Computed values

ordered CdS₀.₇₅Te₀.₂₅ [Pmm2] | PET-OMat-S (machine-learned potential) | unit cell volume 227.5 Å³ | number of atoms in the cell 8 | volume per atom 28.44 Å³
TlPbI₃ (thallium lead iodide) [Cmcm] | r2SCAN+rVV10 | cell volume V (Z = 4) 812.4 Å³ | volume per atom 40.62 Å³
Al₂BN₃ [P2₁] | r²SCAN | volume of the conventional unit cell (Z = 4) 228.0 Å³ | volume per atom 9.500 Å³
MnFe₂ intermetallic [P-3m1] | PBE | cell volume (3 atoms) 33.89 Å³
CsSb [P212121] | r2SCAN+rVV10 | conventional cell volume 740.2 Å³ | number of atoms in the cell 16 | volume per atom 46.26 Å³
Sn₃ZnS₄ (tin zinc sulfide) [R-3m] | PET-MAD-S 1.6 (machine-learned potential) | unit cell volume (hexagonal axes) 534.5 Å³ | number of formula units Z 3 | volume per atom 22.27 Å³
Be2SiGePSbAs2 [P1] | MACE-MPA-0 (machine-learned potential) | cell volume V 324.8 Å³ | number of formula units Z 2 | volume per atom 20.30 Å³
Ti₆PtSn intermetallic [Pm-3] | r²SCAN | unit cell volume 134.2 Å³ | number of atoms in the cell 8
Cu2ZnGeTe4 [I-42m] | PBEsol | unit cell volume 425.4 Å³ | number of formula units Z 2
GeSi2O6 [C2] | SevenNet-0 (machine-learned potential) | cell volume V 246.7 Å³ | number of formula units Z 2
Sc2Ag2AlIn [Pm] | r²SCAN | unit cell volume (6 atoms) 119.1 Å³
GdIn₃ intermetallic [Pm-3m] | r2SCAN+rVV10 | unit cell volume (4 atoms) 97.44 Å³
Ba₂TlNbO₆ (barium thallium niobium oxide) [Fm-3m] | HSE06 | unit-cell volume 592.5 Å³ | number of atoms in the cell 40 | volume per atom 14.81 Å³
ordered Cd₀.₂Zn₀.₈Se [I-4m2] | PBE | conventional cell volume 493.3 Å³ | number of atoms in the cell 20 | volume per atom 24.67 Å³
Ag₃Pt₅ intermetallic [Amm2] | r2SCAN+rVV10+SOC | conventional cell volume 251.3 Å³ | number of formula units Z 2
As₄XeKrO₆ [P1] | vdW-DF3-opt2 | conventional cell volume 274.3 Å³ | number of atoms in the cell 12 | volume per atom 22.86 Å³
K₂TaNbS₆ (potassium tantalum niobium sulfide) [Fm-3m] | PBE | conventional cell volume 922.8 Å³ | number of formula units Z 4 | volume per atom 23.07 Å³
BPH4 [P31] | r2SCAN+rVV10 | volume of the unit cell (Z = 3) 205.6 Å³
cubic Mg₂Ge | r2SCAN+rVV10 | cell volume V 255.0 Å³ | number of atoms in the cell 12
HfRhBi [F-43m] | r²SCAN | volume of the unit cell 259.6 Å³ | number of atoms in the cell 12 | volume per atom 21.63 Å³
MoBe₂B (molybdenum beryllium boride) [R-3m] | PBE | unit cell volume (hexagonal axes, 12 atoms) 107.9 Å³ | volume per atom 8.990 Å³
MnInF₃ (manganese indium fluoride) [Pm-3m] | r2SCAN+U | unit cell volume (5 atoms) 76.20 Å³
ordered GaP₀.₂₅As₀.₂₅Sb₀.₅ [Amm2] | PET-OMAD-S (machine-learned potential) | cell volume V (16 atoms) 396.0 Å³
WAl intermetallic [Cmmm] | PET-MAD-S 1.6 (machine-learned potential) | unit-cell volume (4 atoms) 60.69 Å³